Simulation summary

* Au1 O1 Ti3 (Pm-3m, no. 221): r2SCAN meta-GGA rigidity modulus 83 GPa, Young's modulus 215 GPa
* Tl2LiYI6 (Fm-3m): WC minimum optical phonon frequency ω$_{min}$ at the Γ point (imaginary modes negative) -43.11 1/cm
* Cmcm Pd3S(001) on Fd-3m Gd2Sn2O7(110): r2SCAN+rVV10 shortest nearest-neighbor distance across the interface 2.10 angstrom
* Ti4CrGa3 (I4/mmm): r2SCAN meta-GGA CIELAB lightness 80, a* 1, color parameter b* 1, CIELAB chroma 1
* Al1 Pd2 Y1 (R-3m, no. 166): HSE06 hybrid DFT (remark: doubtful: it includes the strain energy of another functional's geometry) E$_f$ -1.07 eV/atom
* C2 In2 Nb3 Zr1 (P3m1, no. 156): r2SCAN meta-GGA atomic volume 16.4 A^3/atom
* Al2 B2 N1 P3 (P3m1, no. 156): r2SCAN meta-GGA (remark: doubtful: the gap is so narrow that the bands may be crossed or inverted) calculated minimum direct band gap 0.052 eV
* CaAg5AlGa (Cmcm): PET-OMat-S (machine-learned potential) minimum optical phonon frequency ω$_{min}$ at the Γ point (imaginary modes negative) 34.56 1/cm
* Ag2 O5 Sb1 Sc1 (P3, no. 143): r2SCAN+rVV10 atomic volume 13.4 A^3/atom
* Ge3 Ru2 Tb3 (Cmcm, no. 63): r2SCAN meta-GGA electric field gradient V$_{zz}$ at Ru -5.72 ×10²¹ V/m², Ru quadrupolar asymmetry parameter η$_Q$ 0.49, magnitude of the Ru quadrupole coupling constant 63.6 MHz, highest Ru NQR frequency 18.3 MHz
* Bi2 F2 Rb2 S3 (C2/m, no. 12): r2SCAN+rVV10 magnitude of the Bi quadrupole coupling constant 288 MHz, highest Bi NQR frequency 48.0 MHz, electric field gradient V$_{zz}$ at F 7.24 ×10²¹ V/m², F quadrupolar asymmetry parameter η$_Q$ 0.04
* C2 Na2 Pt1 (P-3m1, no. 164), (11-20) face, outermost layer C2 Na2 Pt1, subsurface C2 Na2 Pt1: r2SCAN meta-GGA out-of-plane displacement of outer sodium atoms (positive away from the slab centre) -0.15 angstrom, out-of-plane displacement of outer platinum atoms (positive away from the slab centre) -0.01 angstrom, out-of-plane displacement of outer carbon atoms (positive away from the slab centre) -0.02 angstrom
* amorphous Si43B31Al20Y6 oxynitride with 45% N: r2SCAN meta-GGA (remark: a learned potential made the glass) low-frequency dielectric constant 7.023
* ZrNb2AlB8 (P6/mmm): r2SCAN meta-GGA Zr 4d PDOS per atom integrated over occupied states 3.0, centre of gravity of the occupied Zr 4d states with respect to the Fermi energy -4.09 eV, Nb 4d PDOS per atom integrated over occupied states 4.0, centre of gravity of the occupied Nb 4d states with respect to the Fermi energy -4.18 eV, Al 3p PDOS per atom integrated over occupied states 1.4, centre of gravity of the occupied Al 3p states with respect to the Fermi energy -8.69 eV
* CaAl2SiGeO8 (P3): r2SCAN meta-GGA orientationally averaged electronic relative permittivity ε$_r$,∞ 2.616, directionally averaged long-wavelength refractive index 1.617, Δn (n$_e$ − n$_o$) 0.000 [experiment: CaAl2SiGeO8 (phase not stated): refractive index = 1.608 (at 589 nm, least principal value)]
* β-Al$_{0.75}$In$_{0.5}$Ga$_{0.75}$O$_3$–β-Ga$_{1.75}$In$_{0.25}$O$_3$ heterointerface (substrate: β-Al$_{0.5}$Ga$_{1.5}$O$_3$(010)): a dielectric-dependent hybrid+SOC (remark: this method failed a lab check: barrier for holes) valence band offset ΔE$_v$ (positive if lower in β-Ga1.75In0.25O3) 0.106 eV
* magnesium niobate (MgNb$_2$O$_6$) (P4$_2$/mnm, no. 136), mobile holes (h⁺): HSE06+SOC S at carrier concentration 1e+18 cm⁻³ and T = 900 K 714 μV/K, S at carrier concentration 1e+19 cm⁻³ and T = 900 K 516 μV/K, S at carrier concentration 1e+20 cm⁻³ and T = 900 K 320 μV/K, S at carrier concentration 1e+21 cm⁻³ and T = 900 K 141 μV/K
* Ga5 Pt1 U1 (P4/mmm, no. 123): HSEsol (remark: doubtful) magnetic moment 0.28 μB/atom
* Fe1 Gd1 Ge1 O5 (Pbam, no. 55): r2SCAN+U Bader partial charge averaged over Gd sites 2.22 e, Bader partial charge averaged over Fe sites 1.93 e, Bader partial charge averaged over Ge sites 2.49 e, Bader partial charge averaged over O sites -1.33 e
* Au6 Pt1 Sc2 (C2/m, no. 12): r2SCAN meta-GGA DOS at the Fermi level 0.36 per eV per atom
* MgHg3S4 (P-43m): r2SCAN+rVV10 density 6.32 g/cm³, ΔE vs. competing phases 54 meV per atom, atomisation energy per atom 2.60 eV/atom
* Rb2Gd2TeS3 (P3m1): r2SCAN+rVV10 closest Gd–S contact distance 2.80 angstrom, closest Gd–Te contact distance 3.07 angstrom, closest Rb–S contact distance 3.33 angstrom
* Cu2 Ho1 Si2 (I4/mmm, no. 139): r2SCAN meta-GGA interband ε$_2$ at 0.5 eV 23, interband ε$_2$ at 0.75 eV 21, interband ε$_2$ at 1 eV 18, interband ε$_2$ at 1.25 eV 16, interband ε$_2$ at 1.5 eV 20, interband ε$_2$ at 2 eV 19
* Ir3 K1 Pt2 Te10 Tl2 (C2/m, no. 12): HSE06 with spin-orbit coupling E$_g$ (HSE06+SOC) 0.12 eV, E$_{inv}$ (HSE06, negative for inverted bands) 0.51 eV
* Mg1 O4 V3 (I4/mmm, no. 139): r2SCAN meta-GGA density 5.12 g/cm³, ΔE vs. competing phases 50 meV per atom, atomisation energy per atom 5.78 eV/atom
* Eu1 Ge2 Hf1 O7 (C2, no. 5): r2SCAN meta-GGA E$_f$ -2.66 eV/atom
* Au1 Br2 K5 O2 (Pbam, no. 55): r2SCAN+rVV10 formation energy relative to the convex hull 0.0 meV per atom, atomisation energy per atom 3.24 eV/atom, density 3.82 g/cm³, SOC-corrected formation energy -1.527 eV/atom
* wurtzite ZnTe (P63mc), interstitial Te: r2SCAN+rVV10 with HSE06 band edges zero-phonon transition energy for hole capture by the q = -2 defect 1.96 eV, Franck–Condon relaxation energy on hole trapping by the -2 charge state 0.74 eV, luminescence peak if a centre of charge -2 captures a hole radiatively 1.22 eV, PL band width W(300 K) for hole capture by the -2 state 0.46 eV
* Bi1 Cs2 Mg2 P1 (P4mm, no. 99): r2SCAN+rVV10 m$_h$ (∥ ab) 0.41 m₀, c-axis hole effective mass 4.4 m₀
* C$_{13}$H$_{10}$Cl$_5$NO (P-1, no. 2): HSE06 hybrid DFT calculated band gap 4.31 eV
* Al3 As4 In1 (P-43m, no. 215), As$_{\mathrm{In}}$: DD-RSH-CAM PL band width W(300 K) for hole capture by the 0 state 0.22 eV
* CsCuAl2Br8 (P-3): r2SCAN+rVV10 shifted to the HSE06 gap long-wavelength index of refraction 1.82, high-frequency dielectric constant ε$_∞$ 3.31, refractive index at a wavelength of 589 nm 1.85, long-wavelength Δn 0.009, birefringence value (Δn) at λ = 589 nm 0.010, V$_d$ 36